1. La3Ni7Pd2 (R-3m): r2SCAN Pd 4d PDOS per atom integrated over occupied states 9.3, normalized first moment of the occupied Pd 4d projected density of states about E_F -3.24 eV
2. F6Hg2Mn2S (Fd-3m, no. 227): r2SCAN+U F 2p PDOS per atom integrated over occupied states 5.8, centroid of the occupied F 2p PDOS (E_VBM = 0) -4.57 eV
3. GaIn2Mg9 (P4/mmm, no. 123): r2SCAN Ga 4p PDOS per atom integrated over occupied states 3.6, normalized first moment of the occupied Ga 4p projected density of states about E_F -2.43 eV
4. Cs2ThSnTe4 (P2/m): r2SCAN+rVV10 Cs 5p PDOS per atom integrated over occupied states 6.0, centroid of the occupied Cs 5p PDOS (E_VBM = 0) -9.04 eV, Th 6d PDOS per atom integrated over occupied states 2.4, Th 5f PDOS per atom integrated over occupied states 0.6, centroid of the occupied Th 5f PDOS (E_VBM = 0) -1.35 eV, Sn 5s PDOS per atom integrated over occupied states 1.9